First-principles data

We ran r²SCAN+U (on a learned potential's structures, which DFT didn't relax again where its forces were small, with any size correction from that potential's own relaxations) on monoclinic Al<sub>3</sub>VO<sub>6</sub> [P2<sub>1</sub>/m] (ion: H, by: interstitial, directions: 1) and found that its migration barrier for interstitial H along the easiest path is 0.18 eV.